Calculated properties

With r²SCAN+rVV10 shifted to the HSE06 gap, we obtain for GdDyH2Br4 (P-6m2) (remark: 4f levels left out) an E_onset (direct absorption, α = 1/μm) of 4.92 eV, a calculated blueshift of the absorption onset from the bandgap of 0.32 eV, an E_onset (direct absorption, α = 10/μm) of 5.54 eV, an optical absorption coefficient for vertical transitions at a wavelength of 589 nm of 0.00 per μm and a maximum theoretical PV efficiency for a 0.5-micrometer-thick absorber (direct absorption only) of 0.0 %.
With r²SCAN+U, we obtain for Cs₂LaNp₃O₁₂ (C2/m, no. 12) an E_hull of 22 meV/atom and a ρ of 6.21 g/cm^3.
Calculations on the Ta–O complex (TaW–OS) in 2H-S₂W with HSE06 yield an E_bind for (O_S–Ta_W) (q = -1) formed from O_S (q = 0) + Ta_W (q = -1) (isolated defects minus complex) of 0.23 eV.
With r2SCAN, we obtain for ClCrCsO₃ (Pnma, no. 62) a ΔE(VB1–VB2) of 0.00 eV.
Calculations on CaCrF₆Li (P3̄1c, no. 163) (T = 300 K) with r²SCAN+U yield a median phonon mean free path for heat conduction of 18 nm, a median speed of heat-carrying phonons of 3.0 km/s and a median lifetime of heat-carrying phonons of 5.2 ps.
With r2SCAN, we obtain for LaMg4Ga3 (P4/mmm) a plasma energy ħω_p along a of 4.8 eV and a c-axis plasma frequency of 3.5 eV.
Calculations on KLuO₇P₂ (P2₁/c, no. 14) with r2SCAN yield an electron occupation of the 3p subshell per phosphorus atom of 1.1, an occupied P 3p band center relative to the valence band maximum of -5.01 eV, an electron occupation of the 2p subshell per oxygen atom of 5.0 and an occupied O 2p band center relative to the valence band maximum of -2.61 eV.
Calculations on Bi3TiNbO9 (P21) with r2SCAN yield a ⟨q_Bader⟩(Bi) of 2.00 e, a ⟨q_Bader⟩(Ti) of 2.32 e, a ⟨q_Bader⟩(Nb) of 2.83 e and a ⟨q_Bader⟩(O) of -1.24 e.
With Boltzmann equation in r²SCAN, we obtain for I₃K (Pnma, no. 62) a mean relative phonon linewidth at room temperature (r2SCAN) of 14.8 %.
With r2SCAN, we obtain for GaHfPd₂ (P6₃/mmc, no. 194) a single-crystal elastic constant C11 of 260 GPa, a single-crystal elastic constant C12 of 136 GPa, a single-crystal elastic constant C13 of 112 GPa, a single-crystal elastic constant C33 of 271 GPa and a single-crystal elastic constant C44 of 43.7 GPa.
With r²SCAN+rVV10, we obtain for BaGeF₆(011̄2) [R3̄m] covered by GaPO₄(101̄2) [P3₁21] an ideal work of separation of 1.20 J/m2, a smallest cross-interface atomic separation of 1.79 angstrom and an interface dipole of 1.21 eV.
Calculations on interstitial H (Hᵢ) in FK₃O₄Se (I4/mcm, no. 140) with DD-RSH-CAM yield a trap level Et − Ev (−/+) of 6.31 eV and a trap depth Ec − Et (−/+) of 3.29 eV.
With r²SCAN+SOC, we obtain for p-type conduction in Mg₂SeTe (I4̄2d, no. 122) a S (900 K, doping 1e+18 cm⁻³) of 755 μV/K, a S (900 K, doping 1e+19 cm⁻³) of 557 μV/K, a S (900 K, doping 1e+20 cm⁻³) of 360 μV/K and a S (900 K, doping 1e+21 cm⁻³) of 174 μV/K.
With r²SCAN+rVV10, we obtain for ScTaO₄(010) [P2/c] covered by BaTe(100) [Fm3̄m] an ideal work of separation of 1.08 J/m2, a smallest cross-interface atomic separation of 2.81 angstrom and an interface dipole of -0.245 eV.
Calculations on As₄Cu₂Mn₂Sr₃ (P3̄m1, no. 164) with r²SCAN shifted to the HSE06 gap yield a calculated blueshift of the absorption onset from the bandgap of 0.68 eV, an E_onset (direct absorption, α = 10/μm) of 2.03 eV, an optical absorption coefficient for vertical transitions at a wavelength of 589 nm of 11 per μm and a maximum theoretical PV efficiency for a 0.5-micrometer-thick absorber (direct absorption only) of 10.7 %.
With r2SCAN, we obtain for WMoNiRu (Pmmm) a modulus of rigidity (G) of 127 GPa, a Young's modulus of elasticity of 332 GPa, a lateral contraction ratio ν of 0.31, a ρ of 13.2 g/cm^3, a bulk modulus of 292 GPa and a universal elastic anisotropy index of 1.7.
With r²SCAN+rVV10, we obtain for Ba₂CuZn (P6₃/mmc, no. 194) an E_hull of 10 meV/atom, an E_coh per atom of 2.66 eV atom⁻¹ and a ρ of 4.62 g/cm^3.
With r²SCAN0, we obtain for greenockite (CdS) a ΔHf of -0.89 eV atom⁻¹. As measured, it has a formation enthalpy of -34.5 kcal/mol, or -0.748 eV/atom (α, wurtzite, 298 K).
Calculations on Ag₂Br₈KRu (P1̄, no. 2) with r²SCAN+rVV10 yield an orbital-resolved DOS at EF for Ag 4d (eV⁻¹ per Ag atom) of 0.63, an orbital-resolved DOS at EF for Ru 4d (eV⁻¹ per Ru atom) of 0.61 and an orbital-resolved DOS at EF for Br 4p (eV⁻¹ per Br atom) of 0.47.
Calculations on C24H40N2Si2 (P-1) with r²SCAN+rVV10 shifted to the HSE06 gap yield an E_onset (direct absorption, α = 1/μm) of 4.42 eV, a calculated blueshift of the absorption onset from the bandgap of 0.16 eV, an E_onset (direct absorption, α = 10/μm) of 4.45 eV, an optical absorption coefficient for vertical transitions at a wavelength of 589 nm of 0.00 per μm and a maximum theoretical PV efficiency for a 0.5-micrometer-thick absorber (direct absorption only) of 0.0 %.
With r2SCAN, we obtain for copper dissolved at low concentration in GaRhTh (P6̄2m, no. 189) (remark: it replaces Rh) a solution enthalpy at the solid solubility limit of 0.02 eV and a change in volume on solute incorporation of -1.1 Å³ per solute atom.
With r²SCAN+U+rVV10, we obtain for Cl₉Cs₃Mn₂Tl (P3̄m1, no. 164) an electric field gradient Vzz at Tl of -2.09 ×10²¹ V/m², a Tl quadrupolar asymmetry parameter ηQ of 0.00, an electric field gradient Vzz at Mn of 0.14 ×10²¹ V/m², a Mn quadrupolar asymmetry parameter ηQ of 0.00, a magnitude of e²qQ/h at the Mn site of 1.13 MHz and a highest zero-field quadrupole resonance frequency of the Mn nuclei of 0.340 MHz.
With r²SCAN+U shifted to the HSE06 gap, we obtain for C₄Li₃Ni₂O₁₂ (P1, no. 1) a calculated blueshift of the absorption onset from the bandgap of 0.01 eV, an optical absorption coefficient for vertical transitions at a wavelength of 589 nm of 0.00 per μm and a maximum theoretical PV efficiency for a 0.5-micrometer-thick absorber (direct absorption only) of 13.2 %.
Calculations on Br₂I₂Pa (Pbam, no. 55) with r²SCAN+rVV10 yield an atomic volume of 39.7 A^3/atom.
With r2SCAN, we obtain for Mg₂PtSn₂ (P1̄, no. 2) a single-crystal elastic constant C24 of 2.5 GPa, a single-crystal elastic constant C25 of 1.1 GPa, a single-crystal elastic constant C26 of -0.2 GPa, a single-crystal elastic constant C34 of 6.3 GPa, a single-crystal elastic constant C35 of 0.8 GPa and a single-crystal elastic constant C36 of -0.1 GPa.
Calculations on Ir₂Mg₂PtY₃Zn (Amm2, no. 38) with r2SCAN yield an orbital-resolved DOS at EF for Y 4d (eV⁻¹ per Y atom) of 0.80, an orbital-resolved DOS at EF for Ir 5d (eV⁻¹ per Ir atom) of 0.38, an orbital-resolved DOS at EF for Pt 5d (eV⁻¹ per Pt atom) of 0.14 and an orbital-resolved DOS at EF for Zn 3d (eV⁻¹ per Zn atom) of 0.009.
Calculations on the N–Be complex (NB–BeB) in h-BN with PBE0 yield a trap level Et − Ev (0/+) of 1.88 eV and a trap level Et − Ev (−/0) of 3.65 eV.
With r²SCAN+U and HSE06, we obtain for O₉S₃V (Cc, no. 9) a single-crystal elastic constant C11 of 57.8 GPa, a single-crystal elastic constant C12 of 39.9 GPa, a single-crystal elastic constant C13 of 21.2 GPa, a single-crystal elastic constant C22 of 72.0 GPa, a single-crystal elastic constant C23 of 40.7 GPa and a single-crystal elastic constant C33 of 31.4 GPa.
With PBEsol, we obtain for MoNi4 (I4/m) a bulk modulus B of 253 GPa.
With r²SCAN+rVV10, we obtain for C (P6₃/mmc, no. 194) an interband contribution to ε2 at 3 eV of 5.2 and an interband contribution to ε2 at 5 eV of 3.5.
With MS2, we obtain for Ag₂AlGaTe₄ (I4̄, no. 82) (remark: doubtful: it includes the strain energy of another functional's geometry) a ΔHf of -0.30 eV atom⁻¹.
With MACE-MPA-0 (machine-learned potential), we obtain for Ge₂LaPtRh (P4/nmm, no. 129) a stiffness matrix element C44 of 45.57 GPa, a Poisson's ratio (Voigt–Reuss–Hill average) of 0.347, an aggregate compressional wave velocity VP of 4.065 km/s, a S-wave velocity of the polycrystalline material of 1.965 km/s and an elastic Debye temperature θD of 244.5 K.